Formula	Space group	Theory	Result
CaGe	Cmcm, orthorhombic	DFT (PBE)	conventional cell volume (Z = 4) 200.4 Å³; volume per atom 25.05 Å³
ScHfN2	R-3m	DFT (r2SCAN)	conventional cell volume (hexagonal axes, 12 atoms) 137.6 Å³
AsSeSi	Pnna, orthorhombic	HSE06+D3	volume of the conventional unit cell (24 atoms) 551.0 Å³
AgPt	Pm, monoclinic	MACE-MPA-0 (machine-learned potential)	volume of the conventional unit cell 99.04 Å³; number of formula units Z 3
Mg3STe5Zn3	P3m1, trigonal	DFT (PBEsol)	cell volume V (Z = 1) 344.0 Å³
Al2As3In3Sb2	R3m, rhombohedral	PET-MAD-S 1.6 (machine-learned potential)	cell volume (hexagonal axes, 30 atoms) 860.9 Å³
YZrSb	I4/mmm	r2SCAN+rVV10	unit cell volume 301.1 Å³; number of formula units Z 4
SmDy3S6	P21/m	DFT (r2SCAN)	cell volume V 468.6 Å³; number of formula units Z 2
Pb2ZrTiO6 (lead zirconate titanate 50/50)	Fm-3m, cubic	MACE-MPA-0 (machine-learned potential)	cell volume 546.0 Å³; number of atoms in the cell 40; volume per atom 13.65 Å³
O1-nickel(IV) oxide	-	HSE06+D3	cell volume (3 atoms) 30.30 Å³; volume per atom 10.10 Å³
VFe4Al3	P4/mmm	DFT (r2SCAN)	unit cell volume (8 atoms) 95.44 Å³
SrMo6Te6	P-6	DFT (r2SCAN)	volume of the unit cell (Z = 1) 351.5 Å³
berndtite (stannic sulfide)	P-3m1, trigonal	DFT-LDA	cell volume 65.13 Å³; number of formula units Z 1
Cu2Cd3Cl8	C2/m	r2SCAN+rVV10	volume of the conventional unit cell (26 atoms) 588.6 Å³; volume per atom 22.64 Å³
GaKPd2Se4	P4/nmm, tetragonal	hybrid DFT (HSE06)	unit cell volume (Z = 2) 377.4 Å³
O4SiSn	C2221, orthorhombic	SevenNet-0 (machine-learned potential)	unit cell volume 427.1 Å³; number of formula units Z 4